Within MACE-MPA-0 (machine-learned potential), Be2ZnCdS4 in Pm is found to have a cell volume V of 145.8 Å³ and a number of formula units Z of 1.

Within r²SCAN, Sc$_{4}$Rh$_{8}$Zn$_{2}$InGe in C2/m, No. 12 is found to have a unit cell volume (32 atoms) of 485.0 Å³.

Within GGA-PBE, Ni$_{2}$AgSn in Fm$\bar{3}$m, No. 225 is found to have a volume of the conventional unit cell (Z = 4) of 237.4 Å³.

Ta$_{2}$VC$_{3}$ in Immm, No. 71 was studied in GGA-PBE, where its unit cell volume equals 127.3 Å³, its number of atoms in the cell equals 12 and its volume per atom equals 10.61 Å³.

FeBiI in Pmn2$_{1}$, No. 31 was studied in GGA-PBE (remark: doubtful), where its unit cell volume equals 161.8 Å³, its number of atoms in the cell equals 6 and its volume per atom equals 26.96 Å³.

Cs2GeCl3Br in I4mm was studied in GGA-PBEsol, where its volume of the conventional unit cell equals 474.3 Å³ and its number of formula units Z equals 2.

Within r2SCANh, LuBi7Ge6O24 in R3 is found to have a cell volume (hexagonal axes, 114 atoms) of 1719 Å³.

Within r2SCAN+SOC, Y$_{5}$ScPt$_{3}$Pd$_{3}$ in Imm2, No. 44 is found to have a unit cell volume (24 atoms) of 494.9 Å³.

VSb2 in I4/mcm was studied in LDA, where its unit-cell volume (Z = 4) equals 229.9 Å³ and its volume per atom equals 19.16 Å³.

La$_{4}$Te$_{3}$SeS$_{3}$ in C2, No. 5 was studied in PET-OMAD-S+D3(BJ) (machine-learned potential), where its unit cell volume equals 671.4 Å³ and its number of atoms in the cell equals 22.

Within GFN1-xTB (tight binding), Ga7N2P2As3 in R3m is found to have a cell volume V (hexagonal axes, Z = 3) of 855.4 Å³.

Within r2SCAN+rVV10, NiS$_{2}$ in P2$_{1}$/c, No. 14 is found to have a conventional cell volume (6 atoms) of 98.76 Å³.

Within r²SCAN, BaCa2MgSn2O8 in P-3 is found to have a cell volume of 203.9 Å³ and a number of formula units Z of 1.

C6At6 in P21/c was studied in LDA, where its cell volume equals 611.8 Å³, its number of formula units Z equals 2 and its volume per atom equals 25.49 Å³.

Within GGA-PBEsol, CrIr in P4/mmm is found to have a unit cell volume (Z = 1) of 25.55 Å³.

CrTi3(PO4)6 in R3 was studied in r²SCAN, where its cell volume V (hexagonal axes) equals 1329 Å³ and its number of atoms in the cell equals 102.

BaHgSn in P63/mmc was studied in GGA-PBEsol, where its cell volume V equals 195.5 Å³ and its number of formula units Z equals 2.

Within BEEF-vdW, CaBi in P63/mmc is found to have a unit cell volume (Z = 2) of 145.8 Å³.

CsTe$_{2}$O$_{6}$ in Fd$\bar{3}$m, No. 227 was studied in r²SCAN, where its unit cell volume equals 1140 Å³ and its number of formula units Z equals 8.

Within HSE06+D3, Mo in Im-3m is found to have a volume of the unit cell of 29.76 Å³, a number of atoms in the cell of 2 and a volume per atom of 14.88 Å³.

Within r2SCAN+rVV10, Tl2Cu2HfSe4 in P42/mcm is found to have a cell volume V of 446.8 Å³ and a number of atoms in the cell of 18.

ZnH$_{4}$C$_{4}$O$_{4}$ in C2, No. 5 was studied in GGA-PBE, where its conventional cell volume (Z = 2) equals 296.7 Å³.

Within r2SCAN+D3(BJ), Sc$_{6}$Zr$_{3}$S$_{2}$O in C2/m, No. 12 is found to have a unit cell volume (24 atoms) of 480.9 Å³.

NiAs-type ScTe in P6$_{3}$/mmc, No. 194 was studied in MACE-MPA-0 (machine-learned potential), where its cell volume equals 102.4 Å³, its number of formula units Z equals 2 and its volume per atom equals 25.61 Å³.